Calculated properties

At the r2SCAN meta-GGA level, V2NiPt9 [P4/mmm, No. 123] shows a computed band-gap energy of 0.00 eV.